| Crystal | Symmetry | System | Theory | Remark | Substitution energy E_sub [eV] |
|---|---|---|---|---|---|
| rhombohedral SrSnF₆ | R3̄, no. 148 | point defect In_Sn, 1 in 4 | DFT-PBEsol | - | 4.04 |
| rhombohedral Ta₂Ti₃C₅ | R3̄m, no. 166 | point defect N_C (next to 6 Ti), 1 in 20 | DFT-r2SCAN | - | -1.94 |
| chalcopyrite MgSiAs2 | I-42d | Lu substituting for Mg, 1 in 16 | DFT-HSE06 | doubtful: it includes the strain energy of another functional's geometry | 0.67 |
| tetragonal CdGa₂SnAs₄ | I4̄2m, no. 121 | point defect Pb_Sn, 1 in 5 | PET-OMat-S (machine-learned potential) | - | 0.63 |
| infinite-layer CaCuO₂ | - | point defect Cl_O, 1 in 16 | DFT-HSE06 | doubtful: it includes the strain energy of another functional's geometry | 1.75 |
| stibnite Sb₂S₃ | - | point defect Ta_Sb (5-fold site), 1 in 16 | r2SCAN+rVV10 | doubtful | -0.22 |
| hexagonal Ti₃Nb₂Ge₃ | P6₃/mcm, no. 193 | point defect Ta_Ti, 1 in 12 | PET-OMat-S (machine-learned potential) | - | 0.67 |
| triclinic Sc₅Ir₃ | P1̄, no. 2 | point defect Hf_Sc (site 2 of 3), 1 in 20 | r2SCAN+SOC | doubtful: it includes the strain energy of another functional's geometry | 0.17 |
| rock salt InP | - | point defect Ge_P, 1 in 16 | DFT-HSE06 | - | 0.82 |
| tetragonal La₃SnO₂ | I4/mmm, no. 139 | point defect H_O, 1 in 10 | DFT-PBEsol | - | 5.27 |
| tetragonal SrCa₆Mg₂ | P4/mmm, no. 123 | point defect Cd_Ca (site 2 of 3), 1 in 24 | optPBE-vdW | doubtful: it includes the strain energy of another functional's geometry | -0.48 |
| SrPtPd2As | C2/m | Ca substituting for Sr, 1 in 6 | OFR2 | doubtful: it includes the strain energy of another functional's geometry | 0.04 |
| tetragonal Ag₆InSb | P4/mmm, no. 123 | point defect Au_Ag (next to 8 Ag, 2 In and 2 Sb), 1 in 24 | MACE-MPA-0 (machine-learned potential) | - | -0.16 |
| CuAu-I-type PtMn | - | vanadium substituting for Pt, 1 in 16 | AM05 | doubtful: it includes the strain energy of another functional's geometry | 1.21 |
| Ni2VPO7 | Cm | Pd substituting for Ni, 1 in 6 | DFT-PBEsol | doubtful: a missing or small moment may come from starting with too little spin, or none | 1.35 |
| hexagonal AlB₂ | P6/mmm, no. 191 | point defect Zn_Al, 1 in 8 | DFT-PBEsol | - | 0.79 |